Computed values

hexagonal Ti2Pd3Pt3 in P6_3/mmc; DFT-PBEsol; unit-cell volume (Z = 2) 234.1 Å³